Task: estimate the HSE result for In$_{4}$N$_{2}$AsSb (space group #25).
Answer: min. optical phonon freq. at Γ (imag. as negative) 48.90 cm⁻¹

Q: What does EAM (force field) give for Pt$_{7}$Pd$_{2}$ (space group #162)?
A: The min. optical phonon freq. at Γ (imag. as negative) is 64.50 cm⁻¹.

Q: What does r²SCAN give for MgCdHg2Se4 (space group I-42m)?
A: The min. optical phonon freq. at Γ (imag. as negative) is 21.78 cm⁻¹.

Q: What does MEAM (force field) give for L12 MnNi3 (space group Pm-3m) (+1.6% biaxial strain in the (001) plane, other dimensions held)?
A: The min. optical phonon freq. at Γ (imag. as negative) is 197.2 cm⁻¹.

Task: estimate the r²SCAN result for Al5Sb3As2 (space group Cm).
Answer: min. optical phonon freq. at Γ (imag. as negative) 64.16 cm⁻¹

Task: estimate the HSE result for BaSnWO6 (space group P312).
Answer: min. optical phonon freq. at Γ (imag. as negative) 82.73 cm⁻¹

Task: estimate the PET-OMat-S (machine-learned potential) result for Mg$_{3}$Y$_{6}$Al$_{2}$In (space group #71).
Answer: min. optical phonon freq. at Γ (imag. as negative) 55.38 cm⁻¹

Task: estimate the r²SCAN result for Cd$_{2}$OTe (space group #122).
Answer: min. optical phonon freq. at Γ (imag. as negative) 42.04 cm⁻¹

Q: What does PET-OMat-S (machine-learned potential) give for LiTiCoSn (space group #216)?
A: The min. optical phonon freq. at Γ (imag. as negative) is 197.1 cm⁻¹.

Q: What does r²SCAN give for NbVO$_{5}$ (space group #62)?
A: The min. optical phonon freq. at Γ (imag. as negative) is -39.82 cm⁻¹.

Task: estimate the BEEF-vdW result for AgCuSb (space group #216) (under biaxial strain of -1.5% in the (001) plane).
Answer: min. optical phonon freq. at Γ (imag. as negative) 91.94 cm⁻¹

Q: What does rVV10 give for tin monoxide (SnO) (space group #31) (under biaxial strain of +1% in the (001) plane)?
A: The min. optical phonon freq. at Γ (imag. as negative) is 94.08 cm⁻¹.

Task: estimate the MACE-MPA-0 (machine-learned potential) result for ordered Mg$_{0.2}$Hg$_{0.2}$Zn$_{0.6}$Te (space group #160).
Answer: min. optical phonon freq. at Γ (imag. as negative) 22.94 cm⁻¹

Task: estimate the PET-MAD-S 1.6 (machine-learned potential) result for RbAgF$_{5}$ (space group #12).
Answer: min. optical phonon freq. at Γ (imag. as negative) 85.67 cm⁻¹

Q: What does r²SCAN give for ordered ZnS$_{0.75}$Te$_{0.25}$ (space group #160)?
A: The min. optical phonon freq. at Γ (imag. as negative) is 42.04 cm⁻¹.

Task: estimate the r²SCAN+D3(BJ) result for PdSiS$_{4}$ (space group #12).
Answer: min. optical phonon freq. at Γ (imag. as negative) 172.1 cm⁻¹

Q: What does PET-OMat-S (machine-learned potential) give for CaZn$_{2}$Se$_{3}$ (space group #156)?
A: The min. optical phonon freq. at Γ (imag. as negative) is 24.74 cm⁻¹.

Q: What does PET-OMAD-S (machine-learned potential) give for MgAg$_{2}$Cu (space group #139)?
A: The min. optical phonon freq. at Γ (imag. as negative) is 93.12 cm⁻¹.

Task: estimate the rVV10 result for CoC2N2SeS (space group Cm) (remark: doubtful).
Answer: min. optical phonon freq. at Γ (imag. as negative) 13.37 cm⁻¹

Task: estimate the r²SCAN result for Cd2Hg3Se5 (space group R3m).
Answer: min. optical phonon freq. at Γ (imag. as negative) 17.18 cm⁻¹, mean κ$_{lat}$ (T = 300 K) 0.889 W/(m·K), lattice contribution to the thermal conductivity normal to the c axis at 300 K 1.029 W/(m·K) and direction-averaged lattice contribution to the thermal conductivity at 300 K with every element isotopically pure 0.892 W/(m·K)

Task: estimate the GGA-PBEsol result for SrAuSb (space group #187).
Answer: min. optical phonon freq. at Γ (imag. as negative) 22.64 cm⁻¹

Task: estimate the r²SCAN result for HfSiS$_{4}$ (space group #141).
Answer: min. optical phonon freq. at Γ (imag. as negative) -46.40 cm⁻¹, ε$_{∞}$ (isotropic average) 7.538, long-wavelength index of refraction (isotropic average) 2.746 and birefringence (n$_{e}$ − n$_{o}$) 0.234

Task: estimate the GGA-PBEsol result for CsKHgTe (space group F-43m).
Answer: min. optical phonon freq. at Γ (imag. as negative) 32.81 cm⁻¹, ε$_{∞}$ (isotropic average) 6.699, long-wavelength index of refraction (isotropic average) 2.588 and birefringence (n$_{e}$ − n$_{o}$) 0.000

Q: What does GGA-PBEsol give for Ruddlesden-Popper Ba$_{2}$ZrO$_{4}$ (uniaxially strained by +2% along [100])?
A: The min. optical phonon freq. at Γ (imag. as negative) is 61.55 cm⁻¹.